## MnCo₂PtN in #123
r2SCAN results
mean interband ε2 from 800 to 2500 nm: 30

## Zr₄Ni₂Ga₅ in #10
r2SCAN results
mean interband ε2 from 800 to 2500 nm: 36

## Ba3Ag2Sn4 in C2/m
r2SCAN results
mean interband ε2 from 800 to 2500 nm: 15

## Ca₂GaN in #11
r2SCAN results
mean interband ε2 from 800 to 2500 nm: 6.5

## Sc6As2Te3S in C2/m
r2SCAN results
mean interband ε2 from 800 to 2500 nm: 11

## Zr₂AlSi₂ in #15
r2SCAN results
mean interband ε2 from 800 to 2500 nm: 34

## MgTiRhZn in P4mm
r2SCAN results
mean interband ε2 from 800 to 2500 nm: 29

## Ca₃Sc₂HfAs₆ in #12
r2SCAN results
mean interband ε2 from 800 to 2500 nm: 13

## TiPd₃In in #15
r2SCAN results
mean interband ε2 from 800 to 2500 nm: 41

## fcc palladium hydride
r2SCAN results
mean interband ε2 from 800 to 2500 nm: 8.3

## Y₄AsTe₂S in #10
r2SCAN+rVV10 results
mean interband ε2 from 800 to 2500 nm: 16

## Pr₃Cu₄Sn₄ in #71
r2SCAN results
mean interband ε2 from 800 to 2500 nm: 22

## Co₃Ni in #194
r2SCAN results
mean interband ε2 from 800 to 2500 nm: 34

## Ti2SiP3 in P-4m2
r2SCAN results
mean interband ε2 from 800 to 2500 nm: 17

## Fe₅Rh₄Ir in #123
r2SCAN results
mean interband ε2 from 800 to 2500 nm: 20

## Fe₃Co₅ in #166
r2SCAN results
mean interband ε2 from 800 to 2500 nm: 15